Crystal  Space group  System  Theory  Remark  Result
CdZnSeS  No. 160  holes  r2SCAN + spin-orbit coupling  The undoped crystal's own electrons and holes change the coefficient by 10 μV/K or more up to 10¹⁸ per cm³ at 900 K, and the second set's often at heavier doping and lower temperature too. Those values hang on the gap, and on giving electrons and holes the same relaxation time. r2SCAN usually makes a gap too narrow. HSE06 gives these bands a gap of 1.49 eV  peak τ-scaled power factor σS²/τ at room temperature under the constraint abs(S) ≥ 100 μV K⁻¹ 4.5 ×10¹⁰ W/(m K² s); peak τ-scaled power factor σS²/τ at 600 K under the constraint abs(S) ≥ 100 μV K⁻¹ 18 ×10¹⁰ W/(m K² s)
BaCa(BO3)F  No. 8  conduction electrons  r2SCAN + spin-orbit coupling  -  maximum power factor per unit relaxation time (PF/τ) at room temperature 3.1 ×10¹⁰ W/(m K² s); maximum power factor per unit relaxation time (PF/τ) at 600 K 8.3 ×10¹⁰ W/(m K² s); maximum power factor per unit relaxation time (PF/τ) at 900 K 14 ×10¹⁰ W/(m K² s)
Ga2GeSe  I-42d  holes  r2SCAN + spin-orbit coupling  The undoped crystal's own electrons and holes change the coefficient by 10 μV/K or more up to 10¹⁸ per cm³ at 900 K, and the second set's often at heavier doping and lower temperature too. Those values hang on the gap, and on giving electrons and holes the same relaxation time. r2SCAN usually makes a gap too narrow. HSE06 gives these bands a gap of 1.14 eV  maximum power factor per unit relaxation time (PF/τ) at room temperature 15 ×10¹⁰ W/(m K² s); maximum power factor per unit relaxation time (PF/τ) at 600 K 46 ×10¹⁰ W/(m K² s); maximum power factor per unit relaxation time (PF/τ) at 900 K 76 ×10¹⁰ W/(m K² s)
SrBr2  Pnma  electrons  r2SCAN + spin-orbit coupling  -  peak τ-scaled power factor σS²/τ at room temperature under the constraint abs(S) ≥ 100 μV K⁻¹ 2.4 ×10¹⁰ W/(m K² s)
CaSeF6  No. 148  holes  r2SCAN + spin-orbit coupling  -  maximum power factor per unit relaxation time (PF/τ) at room temperature 16 ×10¹⁰ W/(m K² s); maximum power factor per unit relaxation time (PF/τ) at 600 K 18 ×10¹⁰ W/(m K² s); maximum power factor per unit relaxation time (PF/τ) at 900 K 15 ×10¹⁰ W/(m K² s)
ordered Cd0.5Zn0.5Te  No. 8  conduction electrons  r2SCAN + spin-orbit coupling  -  peak τ-scaled power factor σS²/τ at 600 K under the constraint abs(S) ≥ 100 μV K⁻¹ 3.5 ×10¹⁰ W/(m K² s); peak τ-scaled power factor σS²/τ at 900 K under the constraint abs(S) ≥ 100 μV K⁻¹ 7.0 ×10¹⁰ W/(m K² s)
wurtzite InN  No. 186  conduction electrons  HSE06 + spin-orbit coupling  -  maximum power factor per unit relaxation time (PF/τ) at room temperature 0.99 ×10¹⁰ W/(m K² s); maximum power factor per unit relaxation time (PF/τ) at 600 K 2.7 ×10¹⁰ W/(m K² s); maximum power factor per unit relaxation time (PF/τ) at 900 K 5.1 ×10¹⁰ W/(m K² s)
PbO  Pnma  holes  r2SCAN + spin-orbit coupling  -  maximum power factor per unit relaxation time (PF/τ) at room temperature 9.2 ×10¹⁰ W/(m K² s); maximum power factor per unit relaxation time (PF/τ) at 600 K 29 ×10¹⁰ W/(m K² s); maximum power factor per unit relaxation time (PF/τ) at 900 K 48 ×10¹⁰ W/(m K² s)
LaYCrN4  P21/m  electrons  HSE06 + spin-orbit coupling  -  maximum power factor per unit relaxation time (PF/τ) at room temperature 11 ×10¹⁰ W/(m K² s); maximum power factor per unit relaxation time (PF/τ) at 600 K 22 ×10¹⁰ W/(m K² s); maximum power factor per unit relaxation time (PF/τ) at 900 K 31 ×10¹⁰ W/(m K² s)
BaGa2O3S  No. 44  conduction electrons  HSE06 + spin-orbit coupling  -  maximum power factor per unit relaxation time (PF/τ) at room temperature 2.4 ×10¹⁰ W/(m K² s); maximum power factor per unit relaxation time (PF/τ) at 600 K 6.6 ×10¹⁰ W/(m K² s); maximum power factor per unit relaxation time (PF/τ) at 900 K 12 ×10¹⁰ W/(m K² s)
CaRu2P2  I4/mmm  electrons  HSE06 + spin-orbit coupling  -  maximum power factor per unit relaxation time (PF/τ) at room temperature 0.039 ×10¹⁰ W/(m K² s); maximum power factor per unit relaxation time (PF/τ) at 600 K 0.14 ×10¹⁰ W/(m K² s); maximum power factor per unit relaxation time (PF/τ) at 900 K 0.26 ×10¹⁰ W/(m K² s)
BaNi2S4  No. 11  conduction electrons  HSE06 + spin-orbit coupling  -  maximum power factor per unit relaxation time (PF/τ) at room temperature 6.8 ×10¹⁰ W/(m K² s); maximum power factor per unit relaxation time (PF/τ) at 600 K 17 ×10¹⁰ W/(m K² s); maximum power factor per unit relaxation time (PF/τ) at 900 K 26 ×10¹⁰ W/(m K² s)